First-principles data

KLuTa6Cl18 (R3)
functional: r2SCAN
EFG V_zz (K): -0.048 ×10²¹ V/m²
EFG asymmetry parameter η at the K site: 0.00
size of the K NMR quadrupolar coupling C_Q: 0.070 MHz
maximum potassium nuclear quadrupole resonance (NQR) frequency: 0.035 MHz
EFG V_zz (Lu): -1.35 ×10²¹ V/m²
EFG asymmetry parameter η at the Lu site: 0.00

BaSrVF6 (P-31c)
functional: r2SCAN+U
EFG V_zz (Ba): -0.75 ×10²¹ V/m²
EFG asymmetry parameter η at the Ba site: 0.00
size of the Ba NMR quadrupolar coupling C_Q: 4.26 MHz
maximum barium nuclear quadrupole resonance (NQR) frequency: 2.13 MHz
EFG V_zz (Sr): 6.65 ×10²¹ V/m²
EFG asymmetry parameter η at the Sr site: 0.00